[DFT-r2SCAN] rhombohedral GeSi4C2 (No. 160): volume = 14.4 Å3/atom
[DFT-r2SCAN] Mn3Pd12Sb (P4/mmm): volume = 15.2 Å3/atom